First-principles data

| Crystal | Symmetry | Theory | Remark | Result | observed |
|---|---|---|---|---|---|
| Ba4Ga2O7 | No. 14 | HSE06 | - | ε∞ 3.50; optical index n 1.87; Δn 0.020; reflectance in the transparent region below the gap 0.092; electronic polarizability 24.7 Å³ per formula unit | - |
| krausite (KFe(SO4)2·H2O) | - | r²SCAN+U and HSE06 | - | ε∞ 2.67; ionic permittivity 4.73; optical index n 1.63; Δn 0.141; reflectance in the transparent region below the gap 0.058; electronic polarizability 15.4 Å³ per formula unit | refractive index 1.65 (krausite, at 589 nm, single listed value) |
| gallium(III) sulfide (Ga2S3) | No. 8 | HSE06 | - | ε∞ 4.74; optical index n 2.18; Δn 0.123; reflectance in the transparent region below the gap 0.137; electronic polarizability 15.5 Å³ per formula unit | Ga2S3 (β, monoclinic, Cc): size of the birefringence 0.0239 (single crystal); Ga2S3 (γ, F-43m): electronic permittivity 5.8 (298 K, infrared reflectivity) |
| W2MoTe4Se2 | P3m1 | HSE06 | - | ε∞ 12.9; optical index n 3.58; Δn 1.526; reflectance in the transparent region below the gap 0.318; electronic polarizability 42.2 Å³ per formula unit | - |
| wurtzite beryllium oxide | No. 186 | PBE | - | ε∞ 3.10 | electronic permittivity 3 (wurtzite) |
| Rh2O3 | R-3c | PBE0 | - | ε∞ 8.46; wavenumber of the lowest optical phonon at the Γ point 219 cm⁻¹; highest Γ-point phonon frequency including LO–TO splitting 702 cm⁻¹ | - |
| stannous sulfate (SnSO4) | No. 62 | r²SCAN and r²SCAN+rVV10 | - | ε∞ 3.40; ionic permittivity 11.5; optical index n 1.84; Δn 0.069; reflectance in the transparent region below the gap 0.088; electronic polarizability 8.78 Å³ per formula unit | - |
| perovskite NdRhO3 | Pnma | HSE06 | - | ε∞ 6.39; optical index n 2.53; Δn 0.089; reflectance in the transparent region below the gap 0.188; electronic polarizability 9.34 Å³ per formula unit | - |
| InSnMoO6 | P42nm | r²SCAN+U and HSE06 | - | ε∞ 5.00; ionic permittivity 23.0; optical index n 2.24; Δn 0.139; reflectance in the transparent region below the gap 0.146; electronic polarizability 14.8 Å³ per formula unit | - |
| CsPrS2 | R-3m | HSE06 | - | ε∞ 4.48; optical index n 2.12; Δn 0.154; reflectance in the transparent region below the gap 0.128; electronic polarizability 16.1 Å³ per formula unit | - |
| Na5NbO5 | No. 15 | r2SCAN | - | ε∞ 2.85; ionic permittivity 4.65; optical index n 1.69; Δn 0.099; reflectance in the transparent region below the gap 0.065; electronic polarizability 13.9 Å³ per formula unit | - |
| Mg6MnSe8 | Fm-3m | HSE06 | - | ε∞ 7.23; optical index n 2.69; Δn 0.000; reflectance in the transparent region below the gap 0.209; electronic polarizability 51.6 Å³ per formula unit | - |
| zirconium tungstate (ZrW2O8) | No. 164 | HSE06 | - | ε∞ 3.53; optical index n 1.88; Δn 0.115; reflectance in the transparent region below the gap 0.093; electronic polarizability 18.2 Å³ per formula unit | - |
| SbO2 | Pnna | r2SCAN | has imaginary modes | ε∞ 4.77; optical index n 2.19; Δn 0.126; reflectance in the transparent region below the gap 0.138; electronic polarizability 5.26 Å³ per formula unit; highest LO frequency of the IR-active modes 811 cm⁻¹ | SbO2 (phase not stated): refractive index 2 (at 589 nm, 298 K) |
| zinc manganite (ZnMn2O4) | No. 141 | r²SCAN+U and HSE06 | - | ε∞ 4.52; ionic permittivity 6.16; optical index n 2.13; Δn 0.254; reflectance in the transparent region below the gap 0.130; electronic polarizability 9.77 Å³ per formula unit | refractive index 2.35 (at 589 nm, middle principal value) |
| Sc6SeO12 | R-3 | r2SCAN | - | ε∞ 4.49; ionic permittivity 13.8; optical index n 2.12; Δn 0.041; reflectance in the transparent region below the gap 0.129; electronic polarizability 26.7 Å³ per formula unit | - |
| orthorhombic lanthanum cuprate | - | PBEsol+U | - | ε∞ 6.18; optical index n 2.49; Δn 0.259; reflectance in the transparent region below the gap 0.182; electronic polarizability 14.2 Å³ per formula unit; highest LO frequency of the IR-active modes 690 cm⁻¹ | electronic permittivity 5 |
| SrAg2NiF6 | P21/c | HSE06 | - | ε∞ 2.52; optical index n 1.59; Δn 0.012; reflectance in the transparent region below the gap 0.052; electronic polarizability 11.6 Å³ per formula unit | - |
| NaInBr4 | No. 19 | r²SCAN and r²SCAN+rVV10 | - | ε∞ 3.24; ionic permittivity 3.74; optical index n 1.80; Δn 0.024; reflectance in the transparent region below the gap 0.082; electronic polarizability 19.2 Å³ per formula unit | - |
| potassium neodymium tetraphosphate (KNdP4O12) | No. 4 | HSE06 | - | ε∞ 2.50; optical index n 1.58; Δn 0.016; reflectance in the transparent region below the gap 0.051; electronic polarizability 19.7 Å³ per formula unit | refractive index 1.6 (monoclinic) |
| Na2GeS3 | No. 14 | r2SCAN | - | ε∞ 3.94; ionic permittivity 4.25; optical index n 1.99; Δn 0.089; reflectance in the transparent region below the gap 0.109; electronic polarizability 16.6 Å³ per formula unit | - |
| Ba2V2OSe2F2 | No. 139 | r²SCAN and HSE06 | - | ε∞ 4.71; optical index n 2.17; Δn 0.260; reflectance in the transparent region below the gap 0.136; electronic polarizability 22.7 Å³ per formula unit; highest LO frequency of the IR-active modes 479 cm⁻¹ | - |
| In2Ga4O9 | No. 165 | r2SCAN | - | ε∞ 4.20; ionic permittivity 10.4; optical index n 2.05; Δn 0.036; reflectance in the transparent region below the gap 0.118; electronic polarizability 19.6 Å³ per formula unit | - |
| Ba4In2Se2S5 | No. 127 | HSE06 | - | ε∞ 5.22; optical index n 2.28; Δn 0.114; reflectance in the transparent region below the gap 0.153; electronic polarizability 51.6 Å³ per formula unit | - |